tetragonal K2Ga3 [I4/mmm] by MPB, on r²SCAN+rVV10 with the gap of HSE06 (remark: the shortest wavelength that was tried) → short-wavelength limit of anomalous group-velocity dispersion in a waveguide 1880 nm